DFT-HSE06 gives C9H10BF3N3P (P21) a theoretical minimum direct band gap of 4.19 eV and a bandgap calculated with spin–orbit coupling (SOC) of 4.14 eV.

DFT-HSE06 predicts that Sr(N3)2 (Fddd) has a theoretical minimum direct band gap of 5.00 eV and a bandgap calculated with spin–orbit coupling (SOC) of 4.96 eV.

DFT-HSE06 gives Rb<sub>2</sub>HgPuO<sub>6</sub> (C2/m, no. 12) a theoretical minimum direct band gap of 0.18 eV.

DFT-HSE06 predicts that CsTl4Br5 (Immm) has a theoretical minimum direct band gap of 3.28 eV, a bandgap calculated with spin–orbit coupling (SOC) of 2.98 eV and a theoretical direct gap E<sub>g</sub>,dir with spin-orbit coupling included of 3.02 eV.

r2SCAN+rVV10 predicts that LiAg<sub>2</sub>AuBr<sub>6</sub> (P1, no. 1) has a theoretical minimum direct band gap of 0.44 eV and a bandgap calculated with spin–orbit coupling (SOC) of 0.28 eV.

DFT-HSE06 gives Cs2Li2B2P4O15 (P-1) a theoretical minimum direct band gap of 7.41 eV and a bandgap calculated with spin–orbit coupling (SOC) of 7.35 eV.

DFT-HSE06 predicts that CuFeBr<sub>2</sub>Cl<sub>2</sub> (C2, no. 5) has a theoretical minimum direct band gap of 2.11 eV.

r2SCAN+U+rVV10 gives Np<sub>2</sub>VCl<sub>8</sub> (C2/m, no. 12) a theoretical minimum direct band gap of 1.78 eV and a bandgap calculated with spin–orbit coupling (SOC) of 1.59 eV.

DFT-HSE06 gives Cs<sub>2</sub>CaH<sub>4</sub> (I4/mmm, no. 139) a theoretical minimum direct band gap of 4.08 eV.

DFT-HSE06 predicts that Ac2GaAlO6 (P21/m) has a theoretical minimum direct band gap of 5.30 eV.

DFT-HSE06 predicts that Rb2ThBr4Cl2 (C2/m, monoclinic) has a theoretical minimum direct band gap of 5.36 eV, a bandgap calculated with spin–orbit coupling (SOC) of 5.31 eV and a theoretical direct gap E<sub>g</sub>,dir with spin-orbit coupling included of 5.31 eV.

DFT-HSE06 predicts that cubic Na<sub>3</sub>AlH<sub>6</sub> has a theoretical minimum direct band gap of 3.83 eV and a bandgap calculated with spin–orbit coupling (SOC) of 3.55 eV.

DFT-HSE06 predicts that Tm<sub>2</sub>S<sub>3</sub> (Pnma, no. 62) (remark: 4f levels left out) has a theoretical minimum direct band gap of 1.40 eV.

DFT-HSE06 predicts that CeVF<sub>6</sub> (C2/m, no. 12) has a theoretical minimum direct band gap of 2.94 eV.

DFT-HSE06 predicts that Sr3PtSb2 (Pnma) has a theoretical minimum direct band gap of 0.41 eV, a bandgap calculated with spin–orbit coupling (SOC) of 0.39 eV and a theoretical direct gap E<sub>g</sub>,dir with spin-orbit coupling included of 0.43 eV.

DFT-HSE06 predicts that La3SbO7 (Cmcm) has a theoretical minimum direct band gap of 4.96 eV, a bandgap calculated with spin–orbit coupling (SOC) of 4.61 eV and a theoretical direct gap E<sub>g</sub>,dir with spin-orbit coupling included of 4.94 eV.

DFT-HSE06 predicts that TlUH2Cl8 (P-1, triclinic) has a theoretical minimum direct band gap of 3.45 eV.

r2SCAN+rVV10 predicts that Ge<sub>3</sub>Te<sub>2</sub>Se (P3m1, no. 156) has a theoretical minimum direct band gap of 0.71 eV and a bandgap calculated with spin–orbit coupling (SOC) of 0.42 eV.

DFT-HSE06 predicts that Li<sub>3</sub>Mg<sub>2</sub>BrO<sub>6</sub> (C2/m, no. 12) has a theoretical minimum direct band gap of 3.55 eV and a bandgap calculated with spin–orbit coupling (SOC) of 3.39 eV.

DFT-HSE06 predicts that Al(OH)2Br·2H2O (C2/c) has a theoretical minimum direct band gap of 6.30 eV, a bandgap calculated with spin–orbit coupling (SOC) of 6.18 eV and a theoretical direct gap E<sub>g</sub>,dir with spin-orbit coupling included of 6.18 eV.

DFT-HSE06 gives MnHf<sub>3</sub>Se<sub>7</sub> (R-3, no. 148) a theoretical minimum direct band gap of 1.83 eV.

DFT-HSE06 gives Cu2OF2 (Ibam) a theoretical minimum direct band gap of 2.65 eV.

DFT-HSE06 gives Na<sub>4</sub>B<sub>2</sub>O<sub>5</sub> (C2/c, no. 15) a theoretical minimum direct band gap of 5.70 eV and a bandgap calculated with spin–orbit coupling (SOC) of 5.67 eV.

DFT-r2SCAN predicts that Cu3Mo2O9 (Pnma) has a theoretical minimum direct band gap of 1.21 eV.

DFT-HSE06 predicts that Pb<sub>3</sub>Ga<sub>10</sub>GeO<sub>20</sub> (C2/m, no. 12) has a theoretical minimum direct band gap of 4.45 eV, a bandgap calculated with spin–orbit coupling (SOC) of 4.13 eV and a theoretical direct gap E<sub>g</sub>,dir with spin-orbit coupling included of 4.23 eV.

DFT-HSE06 gives MnIn2HfO6 (R3) a theoretical minimum direct band gap of 2.64 eV and a bandgap calculated with spin–orbit coupling (SOC) of 2.63 eV.

DFT-HSE06 gives LaTbNBr<sub>3</sub> (C2/m, no. 12) (remark: 4f levels left out) a theoretical minimum direct band gap of 3.42 eV.

DFT-HSE06 gives KLiPaS3 (P21/m) a theoretical minimum direct band gap of 2.11 eV.

DFT-r2SCAN predicts that Ti<sub>2</sub>ON<sub>2</sub> (P1, no. 1) has a theoretical minimum direct band gap of 1.30 eV.

DFT-HSE06 gives K2CdNp3O12 (C2/m) a theoretical minimum direct band gap of 2.91 eV.

DFT-HSE06 predicts that KCoTaS<sub>3</sub> (P2<sub>1</sub>/m, no. 11) has a theoretical minimum direct band gap of 0.91 eV.

DFT-HSE06 gives LiSn(PO<sub>4</sub>)(OH) (P-1, no. 2) a theoretical minimum direct band gap of 4.17 eV, a bandgap calculated with spin–orbit coupling (SOC) of 3.92 eV and a theoretical direct gap E<sub>g</sub>,dir with spin-orbit coupling included of 4.16 eV.